Simulation summary

Task: estimate the HISS+SOC result for the (100) surface of AgAlO2 in Pna21 (5.3 Å film).
Answer: calculated bandgap energy 3.84 eV
Experimentally, bulk AgAlO2 (orthorhombic β, Pna21) has a band gap of 2.95 eV.

Task: estimate the r²SCAN result for hexagonal AlInMg4Pt2 in No. 187.
Answer: average partial charge on magnesium by Bader partitioning 1.53 e, average partial charge on platinum by Bader partitioning -3.72 e, average partial charge on indium by Bader partitioning 0.01 e and average partial charge on aluminum by Bader partitioning 1.29 e

Task: estimate the r²SCAN result for an orthorhombic Pt3Sc2Si2(010) slab in No. 55 (outermost layer Sc, subsurface Si).
Answer: change in distance of the outermost Sc atoms from the slab midplane on relaxation -0.19 Å

Task: estimate the HSE06 result for trigonal Ac3CrGa2O9 in No. 164.
Answer: calculated bandgap energy 4.61 eV

Task: estimate the r2SCAN+rVV10 shifted to the HSE06 gap result for monoclinic As2Ba6Br3N in No. 12.
Answer: zero-frequency electronic refractive index 2.33, ε_∞ 5.45, real part of the complex refractive index at 589 nm 2.72, Δn (long-wavelength limit) 0.055, birefringence Δn at 589 nm 0.220 and E_onset (direct absorption, α = 1/μm) 1.91 eV

Task: estimate the r²SCAN result for orthorhombic PZnZr2 in No. 38.
Answer: R(450 nm) 43 %, R(550 nm) 43 %, R(633 nm) 49 % and R(650 nm) 50 %

Task: estimate the r²SCAN result for tetragonal InMg6Zn in No. 123.
Answer: Fermi-level density of states 0.38 per eV per atom

Q: What does r²SCAN give for V_O⁰ in hexagonal BaO9Si4 in No. 188 (12l site at (0.11, 0.44, 0.11), under O-rich conditions)?
A: The E_f is 6.08 eV.

Task: estimate the r²SCAN result for the Ni 2p core level of Ni2NbAl in Fm-3m (reference: NiAl, in space group 221).
Answer: BE relative to E_F 852.62 eV, core-electron binding energy shift (ΔCEBE) -0.18 eV, initial-state contribution to the core-level shift 0.02 eV and final-state contribution to the core-level shift -0.20 eV

Task: estimate the r2SCAN+rVV10 result for Cs5Nb2S4Cl9 in Immm.
Answer: hole effective mass along the a axis 0.94 mₑ

Q: What does r²SCAN give for monoclinic Ca3Mg7Sn4 in No. 12?
A: The imaginary part of the interband dielectric function at 3 eV is 17 and the imaginary part of the interband dielectric function at 5 eV is 4.3.

Task: estimate the r2SCAN+rVV10 result for NaSn2Cl5 in Pnnm.
Answer: calculated min. direct gap 3.23 eV and calculated band gap including spin-orbit coupling 3.19 eV

Task: estimate the GGA-PBEsol result for Ru2Co2NiSi10 in C2/m (remark: without LO-TO splitting).
Answer: highest optical phonon frequency at Γ 437 cm⁻¹

Q: What does HSE06 give for hexagonal InLuO3 in No. 185?
A: The calculated bandgap energy is 3.34 eV.

Task: estimate the r2SCAN+rVV10 result for monoclinic C13H9ClN2O2 in No. 4.
Answer: average partial charge on carbon by Bader partitioning 0.18 e, average partial charge on hydrogen by Bader partitioning 0.15 e, average partial charge on oxygen by Bader partitioning -1.20 e, average partial charge on nitrogen by Bader partitioning -0.53 e and average partial charge on chlorine by Bader partitioning -0.25 e

Q: What does r²SCAN give for cubic BiGaZn in No. 216?
A: The total DOS at the Fermi energy calculated with SOC is 0.07 per eV per atom.

Q: What does r²SCAN give for orthorhombic Cu3Ga8Lu3 in No. 71?
A: The average partial charge on lutetium by Bader partitioning is 1.56 e, the average partial charge on copper by Bader partitioning is -0.34 e and the average partial charge on gallium by Bader partitioning is -0.46 e.

Task: estimate the GGA-PBEsol result for alpha-magnesium sesquicarbide.
Answer: calculated minimum vertical band gap 2.592 eV

Task: estimate the r2SCAN+rVV10 result for KYbBr3 in Cm.
Answer: m_h at 2° to [001] 31 mₑ, m_h* along b 42 mₑ and hole mass 2° off the bc-plane normal 42 mₑ

Task: estimate the r²SCAN result for tetragonal Au5BiMn in No. 123.
Answer: calculated bandgap energy 0.00 eV

Task: estimate the r²SCAN result for orthorhombic BaH4O8P2 in No. 56.
Answer: convex hull distance ΔE_hull 0.0 meV per atom, crystal binding energy relative to isolated atoms 4.82 eV per atom and D_calc 3.20 g/cc
In experiments on it, the density is 3.21 g/cm³ (orthorhombic, single crystal).

Q: What does r²SCAN give for Sc5AuIn4 in P4/mmm?
A: The compression modulus is 75 GPa.

Q: What does r²SCAN give for cubic GaIrMgTi in No. 216?
A: The ΔH_f is -0.57 eV per atom.

Q: What does r²SCAN give for tetragonal Au2BaF8 in No. 82?
A: The C16 is -5.0 GPa.